Formula & Symmetry & Theory & Result \\
\hline
PbS3 & P21/m & r2SCAN+rVV10 & unit-cell volume 203.4 Å³; number of formula units Z 2 \\
PuPb & Cmmm, no. 65 & DFT (LDA) & unit-cell volume 102.0 Å³; number of atoms in the cell 4 \\
AlIn & Pmma & PET-OMAD-S (machine-learned potential) & unit-cell volume 84.89 Å³; number of formula units Z 2 \\
ScRh6Ir2 & Immm, no. 71 & DFT (r2SCAN) & unit-cell volume 258.5 Å³; number of formula units Z 2 \\
Zr2CuSi4 & Cmcm, no. 63 & DFT (r2SCAN) & unit-cell volume (28 atoms) 448.0 Å³ \\
RbClF & P4/mmm, no. 123 & r2SCAN+rVV10 & unit-cell volume (6 atoms) 144.2 Å³ \\
ScCu2AlO4 & C2/m, no. 12 & DFT-PBEsol & unit-cell volume (Z = 2) 180.3 Å³; volume per atom 11.27 Å³ \\
BaCd2Al & Cmcm, no. 63 & BEEF-vdW & unit-cell volume 461.3 Å³; number of atoms in the cell 16 \\
ThO & Fm-3m & DFT (r2SCAN) & unit-cell volume (Z = 4) 131.3 Å³ \\
tetragonal ZrOS & - & PET-OMat-S (machine-learned potential) & unit-cell volume (Z = 2) 83.66 Å³ \\
ZrNb3Fe8 & P-4m2 & DFT-PBEsol & unit-cell volume 152.9 Å³; number of formula units Z 1; volume per atom 12.74 Å³ \\
C6H12O2 & P-1, no. 2 & HSE06+D3 & unit-cell volume (Z = 2) 335.6 Å³ \\
InAlSb2 & Cm, no. 8 & DFT-PBEsol & unit-cell volume 607.4 Å³; number of formula units Z 6 \\
beta-SnB4O7 & - & hybrid DFT (HSE06) & unit-cell volume (Z = 2) 204.7 Å³ \\
Hf2InN & P63/mmc, no. 194 & PET-OMat-S (machine-learned potential) & unit-cell volume (Z = 2) 135.6 Å³; volume per atom 16.95 Å³ \\
Pd2Pt6Si & Immm, no. 71 & DFT-PBEsol & unit-cell volume (18 atoms) 262.5 Å³ \\